Crystal	Symmetry	Theory	Result
RbTlO2	No. 166	GW (G0W0@r²SCAN)	computed minimum direct band gap 2.26 eV; quasiparticle weight at the valence band maximum 0.72; renormalisation factor Z at the conduction-band minimum 0.79; computed band gap with SOC 2.11 eV; computed lowest direct bandgap including spin-orbit interaction 2.21 eV
MgFe2Cl8	No. 12	r²SCAN+U+rVV10	computed minimum direct band gap 2.65 eV